Task: estimate the CCSD(T) embedded in RPA+ result for H$_{i}$ migration in yttrium fluoride (orthorhombic, q=+1) (remark: this method missed its lab check).
Answer: migration barrier (within the (0 1 0) plane) 0.39 eV

Task: estimate the r²SCAN result for PtRuZr$_2$Sb$_2$ in I$\bar{4}$2d.
Answer: rms displacement at 298 K (Zr, c) 0.063 Å, rms displacement at 298 K (Zr, perpendicular to c) 0.063 Å, rms displacement at 298 K (Ru, c) 0.061 Å, rms displacement at 298 K (Ru, perpendicular to c) 0.062 Å, rms displacement at 298 K (Pt, c) 0.066 Å and rms displacement at 298 K (Pt, perpendicular to c) 0.065 Å